At the r2SCAN level, orthorhombic YAgAl in Imm2 shows an incompressibility of 81 GPa.
According to r2SCAN, triclinic Pd10SeS in P-1 has an incompressibility of 155 GPa.